DFT results

Compound & Symmetry & Functional & Clamped-ion permittivity ε_∞ computed with the r2SCAN functional \\
\hline
LiMgAlF6 & P-31c & r²SCAN & 1.98 \\
PbMg(CO3)2 & R-3 & r²SCAN & 3.30 \\
CaMgSe2 & R-3m & r²SCAN & 5.46 \\
Ca4GeN4 & C2/c & r²SCAN & 5.38 \\
ZnScGaO4 & R3m & r²SCAN & 4.04 \\
Pd2S3 & Pmmn & r²SCAN & 9.83 \\
Cs4NiPdSbP3 & Imm2 & r²SCAN & 7.10 \\
ZnGa2Te2Se2 & C2 & r²SCAN & 8.00 \\
SrMo2O7 & P2_1/c & r²SCAN & 3.30 \\